## C2N4SrZn in P2_1/m, monoclinic
DD-r2SCANH results
calculated largest energy gap near the Fermi level: 5.626 eV
calculated energy of the lowest unoccupied state relative to the highest occupied state: 5.626 eV